[MS1] Sc4AsSe4 [C2/m]: formation energy = -1.8 eV/atom
[r2SCAN+SOC] Y6Rh5Cu [Cmmm] (remark: doubtful: it includes the strain energy of another functional's geometry): formation energy = -0.8 eV/atom
[DFT-r2SCAN] Co₂CuInMnSi [Pmmn]: formation energy = -0.3 eV/atom
[HSEsol] half-Heusler CoSnTi: formation energy = -0.3 eV/atom
[DFT-r2SCAN] SrCuSF [P4/nmm]: formation energy = -2.3 eV/atom
[r2SCAN+rVV10] AcBr₆CdK [P-31c]: formation energy = -1.8 eV/atom
[PET-MAD-S 1.6 (machine-learned potential)] AgAlRu₃W₃ [Pmm2]: formation energy = 0.3 eV/atom
[r2SCAN+rVV10] Cl₃Cs₃Ge₂I₄ [Imm2]: formation energy = -1.3 eV/atom
[DFT-HSE06] Al₇Ni₅ [Pmm2] (remark: doubtful: it includes the strain energy of another functional's geometry): formation energy = -0.4 eV/atom
[DFT-PBEsol] Na2ZnSiSe4 [I-42m]: formation energy = -0.8 eV/atom
[DFT-r2SCAN] Al₂BFe₂La [P4/mmm]: formation energy = -0.3 eV/atom
[DFT-r2SCAN] Ce₃S₄Y [Pm-3m]: formation energy = -2.3 eV/atom
[optB88-vdW] GaAlNSb [P-4m2] (remark: doubtful: it includes the strain energy of another functional's geometry): formation energy = -0.3 eV/atom
[r2SCAN+rVV10] O₈TiW₂ [C2/c]: formation energy = -2.5 eV/atom
[DFT-r2SCAN] BiInLiO₄ [Imma]: formation energy = -1.5 eV/atom
[DFT-r2SCAN] FeMo₆N₂Rh₃ [P2₁]: formation energy = -0.3 eV/atom
[rev-vdW-DF2] HgS₄Sn₂Zn [C2/m] (remark: doubtful: it includes the strain energy of another functional's geometry): formation energy = -0.5 eV/atom
[DFT-r2SCAN] CoSi₂Zr₂ [C2/m]: formation energy = -0.9 eV/atom
[r2SCAN+rVV10] HfMn₂Se₆Tl₃ [C2/m]: formation energy = -0.9 eV/atom
[DFT-r2SCAN] CHfScSn [P-3m1]: formation energy = -0.8 eV/atom
[DFT-r2SCAN] O₄PdRu₂ [Ima2]: formation energy = -0.7 eV/atom
[DFT-r2SCAN] Ga₈GePt₆ [R-3]: formation energy = -0.6 eV/atom
[DFT-r2SCAN] CrO₁₀Pa₄ [P-1]: formation energy = -3.6 eV/atom
[DFT-HSE06] SnSi2Ge4C [Pm]: formation energy = 0.4 eV/atom